{"formula": "monoclinic PbHfTi2O8", "sg": "C2/c, no. 15", "xc": "r2SCAN+rVV10", "mass density [g cm⁻³]": 7.56, "E_compound − E_competing phases [meV/atom]": 16, "atomization energy per atom [eV per atom]": 6.43}
{"formula": "Pm-3m ErMg(100) on Pmn21 Cu2HgSiS4(010)", "xc": "r2SCAN+rVV10 with HSE06 band edges", "remark": "this method failed a lab check: a barrier's change between two metals on one substrate; 4f levels left out", "n-type Schottky barrier height [eV]": 0.549, "p-type Schottky barrier height [eV]": 1.09}
{"formula": "LaScO3/BaTiO3 on CaSnO3(001)", "xc": "a dielectric-dependent hybrid+SOC", "barrier height for holes going from LaScO3 to BaTiO3 [eV]": -0.204, "calculated Eg(LaScO3) [eV]": 6.21, "calculated Eg(BaTiO3) [eV]": 3.20}
{"formula": "hexagonal Sb2Te", "sg": "P-3m1, no. 164", "case": "+1% biaxial strain in the (0001) plane", "xc": "BEEF-vdW", "frequency of the lowest Γ-point optical mode (negative values denote imaginary frequencies) [cm-1]": 21.19}
{"formula": "CaTi2O(PO4)2", "sg": "Pnma", "xc": "r2SCAN+U", "convex hull distance ΔE_hull [meV/atom]": 0.0, "mass density [g cm⁻³]": 3.28}
{"formula": "orthorhombic As2S5", "sg": "Fdd2, no. 43", "case": "conduction electrons", "xc": "HSE06+SOC", "Seebeck coefficient S at T = 300 K and doping concentration 1e+18 cm⁻³ [uV/K]": -576, "Seebeck coefficient S at T = 300 K and doping concentration 1e+19 cm⁻³ [uV/K]": -379, "Seebeck coefficient S at T = 300 K and doping concentration 1e+20 cm⁻³ [uV/K]": -191, "Seebeck coefficient S at T = 300 K and doping concentration 1e+21 cm⁻³ [uV/K]": -57}
{"formula": "monoclinic Ni2InSe2S", "sg": "Cc, no. 9", "xc": "r2SCAN", "Se 4p-band center vs. EF (occupied states) [eV]": -4.06, "n(S 3p) per atom summed over filled states": 4.8, "S 3p-band center vs. EF (occupied states) [eV]": -4.69}
{"formula": "RbGdSeS", "sg": "P2/m", "xc": "HSE06", "calculated E_gap [eV]": 2.63}
{"formula": "monoclinic BaBiO2F", "sg": "P21/m, no. 11", "xc": "r2SCAN", "calculated E_gap [eV]": 3.27}
{"formula": "rock-salt AgF", "case": "conduction electrons", "xc": "HSE06+SOC", "(PF/τ)_max (300 K) [×10¹⁰ W/(m K² s)]": 2.7, "(PF/τ)_max (600 K) [×10¹⁰ W/(m K² s)]": 7.7, "(PF/τ)_max (900 K) [×10¹⁰ W/(m K² s)]": 14}
{"formula": "monoclinic ScZn11Ga", "sg": "C2/m, no. 12", "xc": "r2SCAN", "electric field gradient Vzz at Sc [×10²¹ V/m²]": 0.70, "quadrupole asymmetry parameter for scandium": 0.31, "Sc quadrupolar coupling constant CQ (absolute value) [MHz]": 3.71, "highest ν_NQR(Sc) [MHz]": 0.788, "electric field gradient Vzz at Ga [×10²¹ V/m²]": -1.65, "quadrupole asymmetry parameter for gallium": 0.16}
{"formula": "Y3Cu4Ga4", "sg": "Immm", "xc": "r2SCAN", "avg. Bader charge (Y) [e]": 1.66, "avg. Bader charge (Cu) [e]": -0.50, "avg. Bader charge (Ga) [e]": -0.74}